DFT results

r²SCAN predicts that Al4Mo2Er (No. 139) has an elastic shear modulus of 94 GPa and an E of 232 GPa.
r2SCAN+rVV10 predicts that Ni6SnTeSe (I4mm) has an elastic shear modulus of 58 GPa and an E of 152 GPa.
r²SCAN predicts that Mo2Ba5N7 (No. 2) has an elastic shear modulus of 27 GPa and an E of 71 GPa.
r²SCAN predicts that LaYRhAg (F-43m) has an elastic shear modulus of 16.4 GPa, an E of 46.0 GPa, a negative ratio of transverse to axial strain of 0.41, a calculated density of 7.75 g/cc, a bulk modulus −V(∂P/∂V) of 81.5 GPa and an elastic anisotropy index Aᵁ of 1.3.
r2SCAN+rVV10 predicts that C14H13NO2 (P-1) has an elastic shear modulus of 4.4 GPa, an E of 11.6 GPa, a negative ratio of transverse to axial strain of 0.33, a calculated density of 1.37 g/cc, a bulk modulus −V(∂P/∂V) of 10.6 GPa and an elastic anisotropy index Aᵁ of 3.2.
r²SCAN gives CoMn3Si4 (No. 146) an elastic shear modulus of 106 GPa, an E of 268 GPa, a negative ratio of transverse to axial strain of 0.26, a calculated density of 6.07 g/cc, a bulk modulus −V(∂P/∂V) of 187 GPa and an elastic anisotropy index Aᵁ of 0.06.
r²SCAN predicts that Sr2Ba2NaSiS4 (No. 82) has an elastic shear modulus of 23 GPa and an E of 58 GPa.
r²SCAN gives GaInSe2 (No. 160) an elastic shear modulus of 13 GPa and an E of 32 GPa.
r²SCAN predicts that SrMgC2O6 (No. 148) has an elastic shear modulus of 38.2 GPa, an E of 100 GPa, a negative ratio of transverse to axial strain of 0.31, a calculated density of 3.36 g/cc, a bulk modulus −V(∂P/∂V) of 83.5 GPa and an elastic anisotropy index Aᵁ of 2.6.
r²SCAN gives Mg8NiIn2 (Immm) an elastic shear modulus of 25.5 GPa, an E of 64.9 GPa, a negative ratio of transverse to axial strain of 0.27, a calculated density of 3.47 g/cc, a bulk modulus −V(∂P/∂V) of 47.2 GPa and an elastic anisotropy index Aᵁ of 0.61.
r²SCAN predicts that V2FeRu3 (P4/mmm) has an elastic shear modulus of 110 GPa, an E of 286 GPa, a negative ratio of transverse to axial strain of 0.31, a calculated density of 9.57 g/cc, a bulk modulus −V(∂P/∂V) of 247 GPa and an elastic anisotropy index Aᵁ of 0.04.
r²SCAN predicts that Zn16Cu7Sc6 (No. 225) has an elastic shear modulus of 59.0 GPa, an E of 150 GPa, a negative ratio of transverse to axial strain of 0.27, a calculated density of 6.73 g/cc, a bulk modulus −V(∂P/∂V) of 108 GPa and an elastic anisotropy index Aᵁ of 0.38.
r2SCAN+U+rVV10 predicts that TaFeO4 (No. 2) has an elastic shear modulus of 76.9 GPa and an E of 203 GPa.
r²SCAN gives FeMnSc (No. 74) an elastic shear modulus of 48.8 GPa, an E of 120 GPa, a negative ratio of transverse to axial strain of 0.23, a calculated density of 5.55 g/cc, a bulk modulus −V(∂P/∂V) of 73.8 GPa and an elastic anisotropy index Aᵁ of 0.35.
r²SCAN gives Pd3Sr2O8 (No. 12) an elastic shear modulus of 41.1 GPa, an E of 111 GPa, a negative ratio of transverse to axial strain of 0.35, a calculated density of 5.76 g/cc, a bulk modulus −V(∂P/∂V) of 120 GPa and an elastic anisotropy index Aᵁ of 0.66.
r²SCAN predicts that Ir2ZnS4 (No. 227) has an elastic shear modulus of 55.2 GPa, an E of 144 GPa, a negative ratio of transverse to axial strain of 0.30, a calculated density of 7.69 g/cc, a bulk modulus −V(∂P/∂V) of 122 GPa and an elastic anisotropy index Aᵁ of 0.04.